Computed values

Within r²SCAN, Ti7In5 [C2/m] is found to have a cell volume of 461.3 Å³ and a number of formula units Z of 2.